{"formula": "(UO2)2(C2O4)(OH)2·2H2O", "sg": "P-1", "xc": "HSE06", "electronic dielectric constant": 2.77, "RI": 1.66, "birefringence": 0.160, "below-bandgap Fresnel reflectance": 0.062, "αe [Å³ per formula unit]": 22.3}
{"formula": "monoclinic Sn3InRh2Ca2", "sg": "Cm", "xc": "r2SCAN", "G [GPa]": 38.5, "Young's modulus E [GPa]": 98.9, "Poisson ratio (ν)": 0.28, "calculated density [g/cm^3]": 7.07, "inverse volume compressibility [GPa]": 74.8, "universal anisotropy index A^U": 0.74}
{"formula": "tetragonal Pd4TiMg3", "sg": "P4/mmm", "xc": "r2SCAN", "plasma frequency [eV]": 4.85, "Fermi velocity vF (rms) [×10⁵ m/s]": 4.83, "resistivity–mean free path product (ρλ) [×10⁻¹⁶ Ω m²]": 11.1, "lowest plasma frequency ωp [eV]": 4.79, "maximum plasma frequency [eV]": 4.89, "ρλ product along the best axis [×10⁻¹⁶ Ω m²]": 11.0}
{"formula": "tetragonal TaNiO4", "sg": "I4_1md", "xc": "HSE06", "size of the largest magnetic moment inside any nickel atomic sphere [Bohr magnetons]": 1.08}
{"formula": "hexagonal Sn2Fe3Ge", "sg": "P6/mmm", "xc": "r2SCAN", "⟨q_Bader⟩(Fe) [e]": 0.08, "⟨q_Bader⟩(Sn) [e]": 0.02, "⟨q_Bader⟩(Ge) [e]": -0.30}
{"formula": "MnPSe3", "sg": "R-3", "case": "(0001) surface, ending in 3 Se over P", "xc": "r²SCAN+rVV10", "Δz of surface Se (positive away from the slab center) [angstrom]": 0.01}
{"formula": "orthorhombic InIr2B2", "sg": "Fddd", "xc": "r2SCAN", "Re(ε) at 633 nm": 11, "imaginary permittivity ε″ at 633 nm": 13}
{"formula": "tetragonal Bi4Sr8H2O", "sg": "I4/mmm", "xc": "r²SCAN+rVV10", "electron effective mass mn* (density of states) [m₀]": 1.1, "conduction band effective density of states Nc at 300 K [per cm³]": 2.9e+19, "energy of the next conduction band above the lowest one [eV]": 0.00, "mh* [m₀]": 0.62, "density-of-states mass md* for holes [m₀]": 1.5, "valence-band effective DOS at 300 K [per cm³]": 4.7e+19}
{"formula": "hexagonal ZnMg2BN3", "sg": "P6_3/mmc", "xc": "r²SCAN shifted to the HSE06 gap", "long-wavelength refractive index": 2.03, "electronic dielectric constant": 4.11, "index of refraction at 589 nm": 2.24, "birefringence in the long-wavelength limit": 0.060, "birefringence at a wavelength of 589 nm": 0.174, "energy at which direct absorption first reaches 1 per micrometre [eV]": 2.11}
{"formula": "orthorhombic SnCoY(001) slab", "sg": "Pnma", "case": "top layer Y, then Sn", "xc": "r2SCAN", "Co magnetic moment (topmost sites, within atomic spheres) [Bohr magnetons]": 1.63}
{"formula": "orthorhombic InNi2Tm2", "sg": "Cmmm", "xc": "r2SCAN", "ΔHf [eV per atom]": -0.59}
{"formula": "indium orthovanadate-III", "case": "F_{O} defect, site 8f at 0 0.25 0.05, in the growth that favours it most", "xc": "r²SCAN with HSE06 band edges", "remark": "further charges may be stable", "ΔHf (EF = E_VBM + Eg/2) [eV]": 0.08}
{"formula": "monoclinic BiGdO4(001) slab", "sg": "P2_1/c", "case": "11.6 Å film", "xc": "r2SCAN", "net magnetic moment μ [Bohr magnetons per atom]": 1.17}
{"formula": "PbSnSSe", "sg": "P21/m", "case": "P substituting for Se, 1 in 8", "xc": "r2SCAN", "remark": "doubtful", "ΔE_sub [eV]": 1.40}
{"formula": "tetragonal CuLuOS", "sg": "P4/nmm", "xc": "HSE06", "calculated VBM–CBM gap [eV]": 2.53}
{"formula": "monoclinic Al8Mo3", "sg": "C2/m", "xc": "SG4", "DOS within ~0.4 eV of EF [states/eV per atom]": 0.202}
{"formula": "tetragonal IrYBN", "sg": "P4/nmm", "xc": "r2SCAN", "shortest B–N bond length [angstrom]": 1.50, "shortest Ir–B bond length [angstrom]": 2.19, "shortest Y–N bond length [angstrom]": 2.27}
{"formula": "cubic Pt4YSr", "sg": "F-43m", "xc": "r2SCAN", "main component Vzz of the EFG tensor at Sr [×10²¹ V/m²]": 0.00, "main component Vzz of the EFG tensor at Y [×10²¹ V/m²]": 0.00}
{"formula": "Sc2PdAl3", "sg": "R-3m", "xc": "HSE06", "calculated VBM–CBM gap [eV]": 0.00}
{"formula": "SmCrS3", "sg": "Pnma", "xc": "r2SCAN", "Néel temperature excluding 4f moments [K]": 140, "magnetic ordering temperature in the mean-field approximation with 4f moments omitted [K]": 261, "energy span of the magnon dispersion [meV]": 61, "lowest magnon propagation speed [km s⁻¹]": 7.3}
{"formula": "tetragonal GaHg2AgTe4", "sg": "I-42m", "case": "+2.4% biaxial strain in the (001) plane, other dimensions held", "xc": "PET-OMAD-S+D3(BJ) (machine-learned potential)", "softest optical mode frequency at q = 0 (negative if unstable) [cm^-1]": 23.63}
{"formula": "LaAg2Al2", "sg": "I4/mmm", "xc": "LDA", "softest optical mode frequency at q = 0 (negative if unstable) [cm^-1]": 54.38}
{"formula": "cubic MnV3", "sg": "Pm-3n", "case": "neutral Vac_{V} defect, 32-atom cell, V-rich", "xc": "HSE06", "remark": "doubtful: it includes the strain energy of another functional's geometry", "energy of formation [eV]": 2.77}
{"formula": "C6H6Li2O6", "sg": "C2/m", "xc": "r²SCAN+rVV10", "one-dimensional rms displacement of Li atoms at 0 K [angstrom]": 0.086, "one-dimensional rms displacement of H atoms at 0 K [angstrom]": 0.143, "one-dimensional rms displacement of C atoms at 0 K [angstrom]": 0.059, "one-dimensional rms displacement of O atoms at 0 K [angstrom]": 0.070}
{"formula": "orthorhombic PuYS3", "sg": "Pnma", "xc": "r2SCAN", "electron effective mass mn* (density of states) [m₀]": 0.45, "conduction band effective density of states Nc at 300 K [per cm³]": 7.5e+18, "energy offset of the next same-spin conduction band [eV]": 0.16, "ΔE from CBM to opposite-spin CBM [eV]": 0.26, "mh* [m₀]": 2.6, "density-of-states mass md* for holes [m₀]": 2.3}
{"formula": "monoclinic NpSr2K2O6", "sg": "C2/m", "xc": "r2SCAN", "energy above the ground-state hull [meV atom⁻¹]": 25, "atomization energy per atom [eV per atom]": 5.23, "calculated density [g/cm^3]": 4.66, "heat of formation with spin-orbit effects included [eV per atom]": -2.832}
{"formula": "monoclinic GaMg2As", "sg": "Cm", "xc": "r2SCAN", "partial DOS of Ga 4s states at EF per eV and Ga atom": 0.014, "partial DOS of Ga 4p states at EF per eV and Ga atom": 0.25, "partial DOS of As 4s states at EF per eV and As atom": 0.008, "partial DOS of As 4p states at EF per eV and As atom": 0.023}
{"formula": "monoclinic YCa5Se6", "sg": "C2/m", "xc": "r²SCAN+rVV10", "Re(ε) at 633 nm": 3.7, "imaginary permittivity ε″ at 633 nm": 0.30}
{"formula": "cubic lead diselenide (PbSe2)", "sg": "Pa-3", "case": "As_{Se} defect", "xc": "r²SCAN+rVV10 with HSE06 band edges", "transition level ε(0/-) measured from the VBM [eV]": 0.01, "transition level ε(0/-) measured down from the CBM [eV]": 0.91, "transition level ε(-/2-) measured from the VBM [eV]": 0.03, "transition level ε(-/2-) measured down from the CBM [eV]": 0.89, "transition level ε(2-/3-) measured from the VBM [eV]": 0.06, "transition level ε(2-/3-) measured down from the CBM [eV]": 0.86}
{"formula": "FeNi3/AlGaN2(10-10) Schottky junction", "xc": "r²SCAN with HSE06 band edges", "remark": "this method failed its lab check", "electron barrier height [eV]": 2.19, "hole barrier height [eV]": 1.99}
{"formula": "tetragonal Pt4CaGe2", "sg": "P4_2/mnm", "xc": "r2SCAN", "magnitude of the Ge quadrupole coupling constant [MHz]": 27.7, "position of the highest-frequency peak in the germanium NQR spectrum [MHz]": 4.60}
{"formula": "triclinic RhK6F12", "sg": "P-1", "xc": "r2SCAN", "μ_0M_s [T]": 0.099}